{"formula": "CoGeS", "sg": "P21/c", "xc": "DFT-r2SCAN", "r2SCAN electron-phonon coupling constant λ at a doping of 0.05 holes per atom": 0.313, "r2SCAN logarithmically averaged phonon energy ħω_log at a doping of 0.05 holes per atom [meV]": 21.9, "r2SCAN superconducting transition temperature from anisotropic theory with 0.05 holes per atom [K]": 0.1, "superconducting critical temperature Tc at a hole concentration of 0.05 per atom in r2SCAN [K]": 0.2}
{"formula": "LiCaCoH6", "sg": "F-43m", "xc": "DFT (LDA)", "lowest optical phonon frequency at Γ (imaginary shown as negative) [cm-1]": 208.3}
{"formula": "TiPt3Zn2", "sg": "P-3m1", "xc": "DFT-r2SCAN", "density of states at the Fermi level [per eV per atom]": 0.53}
{"formula": "Fe2Mo2O7(SeO3)2·H2O", "sg": "C2/c", "xc": "r2SCAN+U", "stiffness matrix element C11 [GPa]": 113, "stiffness matrix element C12 [GPa]": 27.8, "stiffness matrix element C13 [GPa]": 29.2, "stiffness matrix element C22 [GPa]": 142, "stiffness matrix element C23 [GPa]": 31.6, "stiffness matrix element C33 [GPa]": 56.6}
{"formula": "Mo2O4Sr", "sg": "P-1", "xc": "DFT-HSE06", "calculated band gap [eV]": 1.67}
{"formula": "InLaNiRh", "sg": "Pmma", "xc": "DFT-r2SCAN", "stiffness matrix element C44 [GPa]": 42.5, "stiffness matrix element C55 [GPa]": 2.8, "stiffness matrix element C66 [GPa]": 61.7}
{"formula": "K2PtF4Cl2", "sg": "I4/mmm", "xc": "DFT-r2SCAN", "remark": "doubtful", "hole eff. mass (directional harmonic avg.) [m₀]": 2.169}
{"formula": "AsK3S4", "sg": "I-43m", "xc": "PET-MAD-S 1.6 (machine-learned potential)", "remark": "without LO-TO splitting", "highest Γ-point phonon frequency [cm-1]": 373}
{"formula": "CoGa3Ho8", "sg": "P6_3mc", "xc": "DFT-r2SCAN", "Ga 4p orbital occupancy per atom": 2.5, "centroid of the occupied Ga 4p PDOS (EF = 0) [eV]": -1.88}
{"formula": "CsF2O2", "sg": "C2/m", "case": "cell parameters taken from RbO2F2", "xc": "DFT-HSE06", "lowest optical phonon frequency at Γ (imaginary shown as negative) [cm-1]": -100.8}
{"formula": "AsB3N2", "sg": "Fmm2", "xc": "GFN1-xTB (tight binding)", "mean density of states in a window of roughly ±0.2 eV centred on EF [states/eV per atom]": 0.263}
{"formula": "MgO6PdTe", "sg": "P-31c", "xc": "DFT-r2SCAN", "bulk/shear modulus ratio": 1.80, "vl [km s⁻¹]": 6.28, "transverse sound velocity [km s⁻¹]": 3.55, "Debye-averaged speed of sound [km s⁻¹]": 3.95, "Debye temp. [K]": 525, "minimum lattice contribution to the thermal conductivity [W/mK]": 1.5}
{"formula": "Al5As2P3", "sg": "I-4m2", "xc": "DFT (LDA)", "remark": "doubtful", "effective mass of electrons [m₀]": 0.36}
{"formula": "CsRbSe", "sg": "F-43m", "xc": "DFT-r2SCAN", "lowest optical phonon frequency at Γ (imaginary shown as negative) [cm-1]": 65.45, "orientation-averaged phonon thermal conductivity at 300 K [W/mK]": 1.078, "isotopically pure lattice thermal conductivity κ_pure at 300 K, averaged over x, y and z [W/mK]": 1.080}
{"formula": "YSc2Pd4In", "sg": "R-3m", "xc": "DFT-r2SCAN", "stiffness matrix element C11 [GPa]": 166, "stiffness matrix element C12 [GPa]": 96.2, "stiffness matrix element C13 [GPa]": 87.9, "stiffness matrix element C33 [GPa]": 158, "stiffness matrix element C44 [GPa]": 30.1, "stiffness matrix element C14 [GPa]": -7.4}
{"formula": "LiO4RbTe", "sg": "I-4", "xc": "DFT-r2SCAN", "Rb 4p orbital occupancy per atom": 6.0, "occupied Rb 4p band center relative to the valence band maximum [eV]": -7.70, "Te 5s orbital occupancy per atom": 0.6, "occupied Te 5s band center relative to the valence band maximum [eV]": -7.53, "Te 5p orbital occupancy per atom": 1.4, "occupied Te 5p band center relative to the valence band maximum [eV]": -3.53}
{"formula": "Ge5La", "sg": "Immm", "xc": "DFT-r2SCAN", "Bader volume averaged over La sites [Å^3]": 22.1, "Bader volume averaged over Ge sites [Å^3]": 21.0}
{"formula": "B6C3Pa2Sc", "sg": "P6/mmm", "xc": "DFT-r2SCAN", "average interband ε₂ between 800 and 2500 nm": 24}
{"formula": "3C-CSi", "case": "iron diffusing interstitially, doubly positive", "xc": "RPA+ on HSE06's orbitals", "remark": "At the highest saddle the closed shell isn't the lowest electronic state; If the spin changes on the way, to 4 unpaired electrons, the barrier in r2SCAN could be as low as 2.76 eV; If the spin changes on the way, to 4 unpaired electrons, the barrier in HSE06 could be as low as 2.55 eV; If the spin changes on the way, to 2 unpaired electrons, the barrier in r2SCAN in the smaller cell could be as low as 2.86 eV; this method missed its lab check", "3D migration barrier [eV]": 3.39}
{"formula": "AuCrTe4", "sg": "P2/m", "case": "(10-1) surface, ending in half a plane of Au over Te", "xc": "r2SCAN+rVV10", "work function [eV]": 5.23}
{"formula": "Au4La2Zn5", "sg": "Fmmm", "xc": "DFT-r2SCAN", "5d-projected local density of states at the Fermi level per eV per lanthanum atom": 0.89, "4f-projected local density of states at the Fermi level per eV per lanthanum atom": 0.12, "5d-projected local density of states at the Fermi level per eV per gold atom": 0.052, "3d-projected local density of states at the Fermi level per eV per zinc atom": 0.006}
{"formula": "Ba3In4O9", "sg": "R32", "case": "holes", "xc": "r2SCAN + SOC", "Seebeck coefficient at 900 K and a carrier concentration of 1e+18 cm⁻³ [μV K⁻¹]": 840, "Seebeck coefficient at 900 K and a carrier concentration of 1e+19 cm⁻³ [μV K⁻¹]": 642, "Seebeck coefficient at 900 K and a carrier concentration of 1e+20 cm⁻³ [μV K⁻¹]": 444, "Seebeck coefficient at 900 K and a carrier concentration of 1e+21 cm⁻³ [μV K⁻¹]": 245}
{"formula": "BaHfN2", "sg": "P4/nmm", "xc": "Meep, on r2SCAN with the gap of HSE06", "wire-grid PER at 193 nm [dB]": 35.6, "WGP transmission T (λ = 193 nm) [%]": 25}
{"formula": "BiScTe3", "sg": "R3m", "xc": "r2SCAN+rVV10", "magnetization M [μ_B/atom]": 0.00}
{"formula": "Zn2ScSbO6", "sg": "R3", "xc": "DFT-r2SCAN", "stiffness matrix element C11 [GPa]": 326, "stiffness matrix element C12 [GPa]": 151, "stiffness matrix element C13 [GPa]": 123, "stiffness matrix element C33 [GPa]": 270, "stiffness matrix element C44 [GPa]": 80.5, "stiffness matrix element C14 [GPa]": -3.8}
{"formula": "As2SrZn", "sg": "Pnma", "xc": "DFT-r2SCAN", "formation energy from the elements [eV per atom]": -0.83}
{"formula": "BaO", "sg": "P6_3/m", "xc": "DFT-HSE06", "calculated Eg^dir [eV]": 2.652, "experiment": "BaO (NaCl type, Fm-3m): smallest direct gap 3.98 eV (single crystal, 2 K, direct gap at X point)"}
{"formula": "AlCuS2", "sg": "P-4m2", "case": "v_Al defect, in the growth environment that most promotes this defect", "xc": "r2SCAN with HSE06 band edges", "E_f(q = -3, EF = E_VBM) [eV]": 5.49}
{"formula": "C10H8O6Zn", "sg": "C2/c", "xc": "r2SCAN and r2SCAN+rVV10", "electronic contribution to the dielectric constant": 2.83, "phonon contribution to the static permittivity": 1.25, "refractive index (RI)": 1.68, "optical anisotropy Δn": 0.268, "normal-incidence reflectance below the band gap": 0.065, "clamped-ion polarisability [Å³ per formula unit]": 22.7}
{"formula": "Al2SrTe4", "sg": "P4/nbm", "xc": "r2SCAN+rVV10", "average Bader charge of Sr [e]": 1.52, "average Bader charge of Al [e]": 2.00, "average Bader charge of Te [e]": -1.38}
{"formula": "I6MnSn2", "sg": "P-31m", "xc": "r2SCAN+U+rVV10", "principal component of the electric field gradient at the manganese site [×10²¹ V/m²]": -0.22, "asymmetry parameter of the electric field gradient at Mn": 0.00, "magnitude of e²qQ/h at the Mn site [MHz]": 1.74, "highest ν_NQR(Mn) [MHz]": 0.522, "principal component of the electric field gradient at the tin site [×10²¹ V/m²]": 1.10, "asymmetry parameter of the electric field gradient at Sn": 0.00}
{"formula": "R-3 MgTiO3(0001) on P63mc CdSe(0001)A", "xc": "r2SCAN+rVV10", "work of separation [J/m²]": 0.91, "shortest interatomic distance across the interface [angstrom]": 2.42, "interface dipole potential step ΔV [eV]": -1.97}